First-principles data

PBE run on TiSn2O6 in C222, No. 21 finished: volume of the conventional unit cell = 403.0 Å³, number of formula units Z = 2
PET-OMAD-S+D3(BJ) (machine-learned potential) run on In4Se3S in P3m1, No. 156 finished: volume of the conventional unit cell = 212.5 Å³, number of formula units Z = 1, volume per atom = 26.57 Å³
r²SCAN+U run on LiMnAlF7 in Cc, No. 9 finished: volume of the conventional unit cell = 420.8 Å³, number of atoms in the cell = 40
HSEsol run on Pd2In in P-1, No. 2 finished: volume of the conventional unit cell = 95.95 Å³, number of formula units Z = 2
PBEsol run on 2H-SiC in P63mc, No. 186 finished: volume of the conventional unit cell = 41.36 Å³, number of formula units Z = 2
r2SCAN run on α-LaB3O6 finished: volume of the conventional unit cell (Z = 4) = 422.4 Å³, volume per atom = 10.56 Å³
r2SCAN run on ScAlO3 in P63/mmc, No. 194 finished: volume of the conventional unit cell = 111.7 Å³, number of atoms in the cell = 10, volume per atom = 11.17 Å³
HSE06+D3 run on Rb3Fe2Cl9 in P63mc finished: volume of the conventional unit cell (28 atoms) = 707.6 Å³
r2SCAN run on Ti2CoGa in P4/mmm, No. 123 finished: volume of the conventional unit cell = 58.20 Å³, number of formula units Z = 1
PET-OMAD-S+D3(BJ) (machine-learned potential) run on KLi2P in R-3m, No. 166 finished: volume of the conventional unit cell (hexagonal axes, Z = 3) = 239.5 Å³
r2SCAN run on Rh3Ge7 in Im-3m, No. 229 finished: volume of the conventional unit cell = 654.0 Å³, number of formula units Z = 4
r2SCAN run on Ag9In2Bi in P2/m, No. 10 finished: volume of the conventional unit cell (12 atoms) = 228.9 Å³, volume per atom = 19.07 Å³
PBEsol run on MgCd5Se2Te4 in P3m1, No. 156 finished: volume of the conventional unit cell (12 atoms) = 383.4 Å³
r2SCAN run on KNbSe3 in R3m, No. 160 finished: volume of the conventional unit cell (hexagonal axes, 15 atoms) = 415.3 Å³
AM05 run on hexagonal NiS finished: volume of the conventional unit cell = 50.79 Å³, number of atoms in the cell = 4
r²SCAN+U run on LiMn2F6 in C2, No. 5 finished: volume of the conventional unit cell (18 atoms) = 216.2 Å³
PBEsol run on rocksalt AgBr finished: volume of the conventional unit cell = 182.6 Å³, number of formula units Z = 4
r2SCAN run on AgHgPSe4 in Pc, No. 7 finished: volume of the conventional unit cell = 356.7 Å³, number of atoms in the cell = 14
PBEsol run on CaCu2SiTe4 in I-42m finished: volume of the conventional unit cell (Z = 2) = 460.4 Å³, volume per atom = 28.78 Å³
PBE run on AgBSi in P63/mmc finished: volume of the conventional unit cell (Z = 2) = 86.86 Å³
r2SCAN run on LaInO2 in P-3m1, No. 164 finished: volume of the conventional unit cell (8 atoms) = 193.6 Å³
r²SCAN+rVV10 run on LiSrAs in Pnma, No. 62 finished: volume of the conventional unit cell (12 atoms) = 274.8 Å³, volume per atom = 22.90 Å³
MS-PBEl run on Li5InO4 in P2/m, No. 10 finished: volume of the conventional unit cell = 93.25 Å³, number of atoms in the cell = 10
EAM (force field) run on FePt2Ni8 in C2/m, No. 12 finished: volume of the conventional unit cell (22 atoms) = 249.3 Å³
r²SCAN+rVV10 run on K3YPu2Se6 in C2/m, No. 12 finished: volume of the conventional unit cell = 709.0 Å³, number of formula units Z = 2
PET-OMAD-S (machine-learned potential) run on SrGaSnH in P3m1 finished: volume of the conventional unit cell = 84.58 Å³, number of atoms in the cell = 4
r2SCAN run on AlB2-type MgB2 in P6/mmm, No. 191 finished: volume of the conventional unit cell = 28.65 Å³, number of atoms in the cell = 3
PBE run on MgMnSe2 in I41/amd, No. 141 finished: volume of the conventional unit cell = 655.0 Å³, number of formula units Z = 8
PBEsol run on Ba10P5ClBr4 in R-3m, No. 166 finished: volume of the conventional unit cell (hexagonal axes) = 2139 Å³, number of formula units Z = 3, volume per atom = 35.65 Å³
r²SCAN+rVV10 run on Ga2Te2S3 in C2/m, No. 12 finished: volume of the conventional unit cell (Z = 2) = 360.3 Å³
LAK run on Hf3Ir2PdGaAl2 in Amm2, No. 38 finished: volume of the conventional unit cell (Z = 2) = 310.6 Å³, volume per atom = 17.25 Å³
PBE run on wurtzite GaSb in P63mc, No. 186 finished: volume of the conventional unit cell (Z = 2) = 119.7 Å³